Simulation summary

We ran DFT-r2SCAN on ZrTiAl (P63/mmc) and found that its quadrupole coupling size (Ti) is 22.7 MHz, its highest NQR line (Ti) is 4.86 MHz, its field gradient Vzz (Al) is 1.24 ×10²¹ V/m², its field gradient's asymmetry (Al) is 0.00, its quadrupole coupling size (Al) is 4.38 MHz and its highest NQR line (Al) is 1.31 MHz. We ran DFT-r2SCAN on CaGeO3 (R-3) and found that its quadrupole coupling size (Ge) is 3.92 MHz, its highest NQR line (Ge) is 0.653 MHz, its field gradient Vzz (O) is 7.04 ×10²¹ V/m², its field gradient's asymmetry (O) is 0.87, its quadrupole coupling size (O) is 4.36 MHz and its highest NQR line (O) is 1.18 MHz. When beta-NaFeO2-type lithium thiogallate is calculated with DFT-r2SCAN, the quadrupole coupling size (Ga) is 2.16 MHz and the highest NQR line (Ga) is 1.10 MHz. When RbK2AgF4 (Cmcm) is calculated with DFT-r2SCAN, the quadrupole coupling size (K) is 2.43 MHz, the highest NQR line (K) is 1.22 MHz, the field gradient Vzz (Ag) is -3.88 ×10²¹ V/m² and the field gradient's asymmetry (Ag) is 0.53. We ran r2SCAN+U on CoPO4·H2O (C2/c) and found that its quadrupole coupling size (H) is 0.167 MHz, its highest NQR line (H) is 0.128 MHz, its field gradient Vzz (P) is -1.06 ×10²¹ V/m² and its field gradient's asymmetry (P) is 0.58. We ran DFT-r2SCAN on Rb(O2)2 (Cmce) and found that its quadrupole coupling size (O) is 11.7 MHz and its highest NQR line (O) is 3.25 MHz. When Ta3VRu2 (P4/mmm) is calculated with DFT-r2SCAN, the quadrupole coupling size (Ru) is 46.6 MHz and the highest NQR line (Ru) is 14.0 MHz. We ran DFT-r2SCAN on Ru2AlSi (P4/mmm) and found that its quadrupole coupling size (Al) is 3.29 MHz, its highest NQR line (Al) is 0.986 MHz, its field gradient Vzz (Si) is 1.12 ×10²¹ V/m² and its field gradient's asymmetry (Si) is 0.00.